Calculated properties

Within r²SCAN+rVV10, triclinic C7H10AgClN2O4 (P-1) is found to have a formation energy of -0.13 eV/atom.

Within DFT-r2SCAN, tetragonal BeLi2SiS4 (I-4) is found to have a formation energy of -1.22 eV/atom.

Within DFT-r2SCAN, hexagonal MnLa6Te2 (P-62m) is found to have a formation energy of -0.78 eV/atom.

orthorhombic MgHg3CdSe5 (C222_1) was studied in MACE-MPA-0 (machine-learned potential), where its formation energy equals -0.50 eV/atom.

tetragonal MgSrF4 (I4_1/a) was studied in optB88-vdW (remark: doubtful: it includes the strain energy of another functional's geometry), where its formation energy equals -4.05 eV/atom.

Within DFT-r2SCAN, hexagonal ZnAgZr (P-6m2) is found to have a formation energy of -0.18 eV/atom.

Y3AlC (Pm-3m) was studied in DFT-r2SCAN, where its formation energy equals -0.53 eV/atom.

In experiments on WO3 (P21/c), the formation enthalpy is -201.45 kcal/mol (298 K, yellow form). trigonal WO3 (P3) was studied in DFT-r2SCAN, where its formation energy equals -2.29 eV/atom.

orthorhombic LiPtLa2Mg4 (Amm2) was studied in PET-OMAD-S (machine-learned potential), where its formation energy equals -0.30 eV/atom.

Within DFT-r2SCAN, trigonal Ni2TiP2 (P-3m1) is found to have a formation energy of -0.87 eV/atom.

trigonal Mg5TeSe4 (P3m1) was studied in r²SCAN+rVV10, where its formation energy equals -1.35 eV/atom.

Within DFT-r2SCAN, hexagonal Zn2Rh3Y (P6/mmm) is found to have a formation energy of -0.54 eV/atom.

Within DFT-r2SCAN, tetragonal Ir2VNb (P4/mmm) is found to have a formation energy of -0.61 eV/atom.

Within MACE-MPA-0 (machine-learned potential), tetragonal Zn2Au3Nb (P4/mmm) is found to have a formation energy of -0.18 eV/atom.

Within DFT-r2SCAN, tetragonal VNa2RbO4 (I-42m) is found to have a formation energy of -2.35 eV/atom.

Within r²SCAN+rVV10, tetragonal Ni2ZrSi2 (I4/mmm) is found to have a formation energy of -0.86 eV/atom.

Within DFT-r2SCAN, Ti4PdIn5 (P4/mmm) is found to have a formation energy of -0.32 eV/atom.

Y8Pd2Pt (C2/m) was studied in DFT-r2SCAN, where its formation energy equals -0.56 eV/atom.

trigonal Ga2Pt2LaSr (P-3m1) was studied in DFT-r2SCAN, where its formation energy equals -1.00 eV/atom.

Li2Pd5Sn (I4/mmm) was studied in DFT-r2SCAN, where its formation energy equals -0.47 eV/atom.

hexagonal Al6Ga2Mn (P-62m) was studied in DFT-r2SCAN, where its formation energy equals -0.01 eV/atom.

Within r²SCAN+rVV10, rhombohedral Zr3HfC2 (R-3m) is found to have a formation energy of -0.76 eV/atom.

monoclinic AuLaOS (P2_1) was studied in DFT-r2SCAN, where its formation energy equals -2.12 eV/atom.

orthorhombic Ir2Ti2ZrHf (Pmma) (SL with (m, n) = (2, 2)) was studied in GAM, where its formation energy equals -0.64 eV/atom.